Calculated properties

We ran PBEsol on Mo₂Nb (space group P3̄m1) and found that its conventional cell volume (3 atoms) is 47.88 Å³ and its volume per atom is 15.96 Å³.